Simulation summary

compound, symmetry, functional, remark, result
Tm2Ni2Al, Immm, r2SCAN, another spin order may be lower, M_tot 3.31 μB per formula unit
Y6Mg6N4Se7Br2F2, C2/m, r2SCAN, -, magnetic moment 0.00 μB/formula unit
KCo2S3, Cmcm, r2SCAN, -, magnetic moment 0.00 μB/formula unit
LaTiTaO6, P312, r2SCAN, -, net magnetic moment 0.00 μB per formula unit
Gd6Ni12Si4H, Im-3m, r2SCAN, the magnetic order is undecided, total magnetic moment 42.73 μB/formula unit
LiCu2TaSe4, P-42m, vdW-DF-cx, -, total spin moment 0.00 μB per formula unit
Mn9Be4Al3, I4/mmm, r2SCAN, -, total magnetic moment 18.90 μB/formula unit
NaHP2O6, P1, HSE06, -, magnetic moment 0.00 μB/formula unit
Pt3Mn4, R3, r2SCAN, not the ground state, net moment 16.80 μB/formula unit
GaCrO3, R-3, r2SCAN, -, net magnetic moment 0.00 μB per formula unit
HfTa2B6, P6/mmm, PBEsol, -, total spin moment per formula unit 0.00 μB
CsVF6, R-3, r2SCAN, -, net magnetic moment 0.00 μB per formula unit
MnFeSe2, P-4m2, rev-vdW-DF2, other calculations of this phase find no net moment, magnetic moment 2.97 μB/formula unit
ScMn2Sn2, I4/mmm, PBEsol, not the ground state, total spin moment 4.66 μB/formula unit
MnO2, Fd-3m, PW91, other calculations of this phase find no net moment, magnetic moment per formula unit 3.0 μB
Sr17Cu18CdP18, P-3m1, HSE06, -, magnetic moment 0.00 μB/formula unit